Crystal & Space group & Method & Remark & Pugh ratio (K/G) & Longitudinal acoustic velocity [km s⁻¹] & Transverse acoustic velocity [km s⁻¹] & Average acoustic velocity [km s⁻¹] & Debye temperature (Θ_D) [K] & Minimum lattice thermal conductivity κ_min [W m⁻¹ K⁻¹] \\
\hline
TiRh2Au & P4/mmm, tetragonal & r²SCAN & metallic, and in good metals electrons carry most of the heat & 2.00 & 5.41 & 2.97 & 3.31 & 401 & 1.0 \\
Mg30ZnNiO32 & P4/mmm, tetragonal & r2SCAN+U & - & 1.28 & 9.51 & 5.88 & 6.49 & 919 & 2.7 \\
CaNi4Ge6 & I-42m, tetragonal & r²SCAN & metallic, and in good metals electrons carry most of the heat & 2.49 & 5.02 & 2.57 & 2.87 & 342 & 0.90 \\
Sr2NiIn2 & C2/m, monoclinic & r²SCAN & metallic, and in good metals electrons carry most of the heat & 2.23 & 3.38 & 1.79 & 2.00 & 194 & 0.41 \\
La3IrPt2Ga3 & P-62m, hexagonal & r²SCAN & metallic, and in good metals electrons carry most of the heat & 2.78 & 3.72 & 1.83 & 2.06 & 220 & 0.53 \\
Sr3Pd2Ge4 & C2/m, monoclinic & r²SCAN & metallic, and in good metals electrons carry most of the heat & 1.97 & 4.25 & 2.34 & 2.61 & 267 & 0.59 \\
Sc5ZrPd4 & P4/mmm, tetragonal & r²SCAN & metallic, and in good metals electrons carry most of the heat & 2.49 & 4.98 & 2.55 & 2.85 & 318 & 0.79 \\
SrIrO4 & Pbcm, orthorhombic & r²SCAN & - & 2.05 & 5.38 & 2.92 & 3.26 & 418 & 1.2 \\
ScRh2 & Fd-3m & r²SCAN & metallic, and in good metals electrons carry most of the heat & 2.33 & 5.89 & 3.08 & 3.44 & 405 & 1.0 \\
Sr3Ag2In9 & Immm & r²SCAN & metallic, and in good metals electrons carry most of the heat & 1.70 & 3.49 & 2.00 & 2.23 & 222 & 0.47 \\
Cu3Bi & Pm-3m, cubic & r²SCAN & metallic, and in good metals electrons carry most of the heat & 3.88 & 3.61 & 1.58 & 1.79 & 213 & 0.60 \\
MnPtF6 & R-3, rhombohedral & r2SCAN+U & - & 1.39 & 3.18 & 1.93 & 2.13 & 268 & 0.70 \\
YCuF6 & R-3, rhombohedral & r²SCAN & - & 0.84 & 3.68 & 2.50 & 2.72 & 339 & 0.84 \\
δ-TaN & Fm-3m, cubic & r²SCAN & metallic, and in good metals electrons carry most of the heat & 3.03 & 5.78 & 2.77 & 3.11 & 422 & 1.3 \\
Zr2CrPt9 & P4/mmm & r²SCAN & metallic, and in good metals electrons carry most of the heat & 2.37 & 4.59 & 2.39 & 2.67 & 317 & 0.83 \\
Y2FeAuC & P4/mmm, tetragonal & r²SCAN & metallic, and in good metals electrons carry most of the heat & 1.86 & 4.87 & 2.72 & 3.03 & 341 & 0.82 \\